First-principles data

formula, symmetry, functional, unit cell volume (16 atoms) [Å³]
MgBeAl4Si2N8, Pm, DFT-r2SCAN, 159.2